Calculated properties

1. HgZnTe2 [P-4m2]: r2SCAN+rVV10, at 300 K with vibrations vibrationally corrected r²SCAN volume at 300 K 31.47 Å³ per atom
2. BaLaThCu3Bi4 [Cc]: r2SCAN+rVV10 bulk modulus B 66 GPa
3. ScAu2Zn2Ga [P-3m1]: DFT-r2SCAN imaginary dielectric function ε2 (interband only) at 0.5 eV 56, imaginary dielectric function ε2 (interband only) at 0.75 eV 140, imaginary dielectric function ε2 (interband only) at 1 eV 60, imaginary dielectric function ε2 (interband only) at 1.25 eV 32, imaginary dielectric function ε2 (interband only) at 1.5 eV 25, imaginary dielectric function ε2 (interband only) at 2 eV 20
4. CeRhAl [Pnma]: DFT-r2SCAN average volume per atom 19.8 Å³ per atom
5. Na3Sc3RhO8 [R-3m]: r2SCAN shifted to the HSE06 gap calculated optical absorption onset relative to Eg 0.15 eV, photon energy at which the direct absorption coefficient reaches 10 μm⁻¹ 3.66 eV, 589 nm absorption coefficient due to k-conserving transitions 4.3 per μm, ideal solar cell efficiency η (thickness L = 0.5 μm, direct absorption) 16.0 %
6. Ba2Ca(BO3)2 [R-3m]: DFT-HSE06 calculated Eg^dir 6.01 eV, calculated electronic band gap Eg with SOC included 6.01 eV
7. Sn0.619Ti0.381O2 [P42/mnm], chemically disordered alloy: DFT-r2SCAN ΔEf -2.39 eV per atom
8. Lu0.375Gd0.625TaO4 [P2/c], chemically disordered alloy: DFT-r2SCAN E_mix 2.8 meV/atom, regular solution parameter Ω 0.072 eV per shared site, ρ 9.16 g/cm³, departure of the cell volume from Vegard's law (positive if larger) 0.0 %
9. alpha-aluminum oxide [R-3c], Y_Al–V_Al complex: PBE0 (remark: Y_Al–v_Al can rearrange into a lower defect) (0/-1) thermodynamic transition level above the valence band edge 1.74 eV, (-1/-3) thermodynamic transition level above the valence band edge 2.35 eV
10. antiperovskite La3InO [Pm-3m], (110) surface, ending in LaInO over 2 La: r2SCAN+rVV10 WF 2.76 eV
11. Sr2Pd3AgSb4 [P-4m2]: DFT-r2SCAN (remark: metallic, and in good metals electrons carry most of the heat) Pugh's ratio B/G 3.42, longitudinal sound velocity 3.76 km s⁻¹, shear sound velocity 1.73 km s⁻¹, average sound velocity 1.94 km s⁻¹, Debye temperature (ΘD) 201 K, minimum lattice contribution to the thermal conductivity 0.48 W/m·K
12. Cs2NaCdF6 [Fm-3m]: DFT-r2SCAN 400–700 nm absorption cross section per volume of a sphere in water in the small-particle limit 12 μm²/μm³, 700–1350 nm absorption cross section per volume of a sphere in water in the small-particle limit 4.4 μm²/μm³
13. C11H15N3O5 [P21]: r2SCAN+rVV10 average Bader charge of C 0.53 e, average Bader charge of H 0.10 e, average Bader charge of O -1.15 e, average Bader charge of N -0.52 e
14. ordered W0.75Mo0.25SO [Pm]: rVV10 conduction-band effective mass 0.66 m₀
15. C13H12CuN2O8 [P-1]: r2SCAN+rVV10 calculated VBM–CBM gap 1.82 eV
16. ordered Sn0.375Ge0.375Si0.25 [Pmm2]: DFT-PBEsol arithmetic mean of the Voigt and Reuss shear moduli 33.33 GPa, polycrystalline Young's modulus (Hill) 84.03 GPa, νH 0.261, hardness (Vickers, empirical estimate) 5.032 GPa, vL (polycrystal) 4.548 km s⁻¹, transverse wave speed cT in a polycrystalline solid 2.588 km s⁻¹
17. Na2CaFeCl6 [P1]: DFT-HSE06 calculated VBM–CBM gap 3.98 eV
18. carbon diselenide [P42/mnm]: HSE06+BSE lowest direct exciton binding energy 2.228 eV, first bright exciton energy EX 2.620 eV
19. Ag3Sn4 [R-3m]: DFT-r2SCAN (remark: doubtful: the k-mesh, or the interpolation on it, may be too coarse) electronic DOS in a window of about ±0.2 eV centered on the Fermi energy 0.414 states/eV per atom
20. TmCo5P3 [Pnma]: DFT-r2SCAN ΔEf -0.80 eV per atom
21. ordered SrTe0.25Se0.75 [P2/c]: r2SCAN+rVV10 lattice vibrational free energy at 50 K 20 meV/atom, lattice vibrational free energy at 100 K 14 meV/atom, lattice vibrational free energy at 200 K -12 meV/atom, lattice vibrational free energy at 298 K -49 meV/atom, lattice vibrational free energy at 600 K -210 meV/atom, lattice vibrational free energy at 1000 K -482 meV/atom
22. AgSbAsO6(11-2) slab [C2/c], terminated by O over O and O, from the bulk band edges: DFT-r2SCAN CBM depth below vacuum 6.92 eV
23. laurionite-type lead hydroxybromide: DFT-r2SCAN energy spacing of the two uppermost valence bands 0.06 eV
24. Ti4C2SbS [P-6m2]: DFT-r2SCAN (remark: metallic, and in good metals electrons carry most of the heat) Pugh's ratio B/G 1.75, longitudinal sound velocity 7.17 km s⁻¹, shear sound velocity 4.08 km s⁻¹, average sound velocity 4.54 km s⁻¹, Debye temperature (ΘD) 565 K, minimum lattice contribution to the thermal conductivity 1.5 W/m·K